Computed values

Within MACE-MPA-0 (machine-learned potential), rhombohedral V3WNi3Si5 (#160) is found to have a cell volume (hexagonal axes, 36 atoms) of 506.7 Å³.
Ga2Al2PSb3 (Fmm2) was studied in revPBE0+SOC, where its volume of the conventional unit cell (32 atoms) equals 863.6 Å³.
Within DFT (PBEsol), tetragonal CeHfO4 (#123) is found to have a conventional cell volume of 70.74 Å³ and a number of formula units Z of 1.
L12 TiZn3 (#221) was studied in WC, where its volume of the conventional unit cell (Z = 1) equals 57.15 Å³.
Within DFT-LDA, tetragonal TaNiAl2 (#119) is found to have a unit-cell volume of 112.5 Å³ and a number of formula units Z of 2.
triclinic Zn2SiGePAs3 (#1) was studied in r2SCAN+D3(BJ)-ATM, where its unit cell volume equals 168.4 Å³ and its number of atoms in the cell equals 8.
Within r2SCAN meta-GGA, Al2N3H3 (Cmc21) is found to have a unit cell volume of 282.6 Å³, a number of formula units Z of 4 and a volume per atom of 8.830 Å³.
monoclinic Sn2Te5 (#12) was studied in DFT (PBEsol), where its cell volume (14 atoms) equals 463.1 Å³.
Within DFT-LDA, zincblende MgO is found to have a unit-cell volume of 94.46 Å³ and a number of atoms in the cell of 8.
Within DFT-LDA, cubic TiSe2 (#227) is found to have a cell volume V of 975.9 Å³, a number of atoms in the cell of 48 and a volume per atom of 20.33 Å³.
Within r2SCAN meta-GGA, Hf2Zr6C3 (R-3m) is found to have a unit cell volume (hexagonal axes, Z = 3) of 589.4 Å³.
Within EAM (force field), orthorhombic PtAl7 (#65) is found to have a cell volume of 252.8 Å³ and a number of formula units Z of 2.
Within r2SCAN meta-GGA, orthorhombic ScBiO4 (#65) is found to have a cell volume (12 atoms) of 154.6 Å³.
Within SOGGA, TaAl4 (I4/m) is found to have a volume of the conventional unit cell (10 atoms) of 159.0 Å³ and a volume per atom of 15.90 Å³.
Sn2SiTe3S (Cm) was studied in DFT (PBEsol), where its volume of the conventional unit cell (Z = 2) equals 456.4 Å³ and its volume per atom equals 32.60 Å³.
Within r2SCAN+rVV10, rhombohedral Ba3Al3P5 (#167) is found to have a cell volume V (hexagonal axes, 198 atoms) of 5354 Å³.
Within r2SCAN meta-GGA, monoclinic Rb2N2F (#12) is found to have a volume of the conventional unit cell of 214.9 Å³ and a number of formula units Z of 2.
Within BEEF-vdW, pyrite-type RhSe2 is found to have a conventional cell volume of 231.6 Å³, a number of atoms in the cell of 12 and a volume per atom of 19.30 Å³.
Within r2SCAN+rVV10, Rb2SrCd2S4 (C2/m) is found to have a unit cell volume (18 atoms) of 507.6 Å³ and a volume per atom of 28.20 Å³.
Within DFT (PBEsol), monoclinic ZrHfGe2Si2 (#5) is found to have a volume of the unit cell of 200.3 Å³ and a number of formula units Z of 2.
TaRu2In (P4/mmm) was studied in r2SCAN meta-GGA, where its conventional cell volume (4 atoms) equals 64.34 Å³.
monoclinic Ag2ZnSiO4 (#14) was studied in r2SCAN meta-GGA, where its volume of the unit cell (Z = 4) equals 412.8 Å³.
Within r2SCAN+rVV10, tetragonal Rb2ZnSnSe4 (#121) is found to have a volume of the unit cell (Z = 2) of 458.4 Å³.
Within HSEsol, tetragonal ZrNbW2Ge2 (#99) is found to have a unit cell volume (Z = 1) of 99.51 Å³.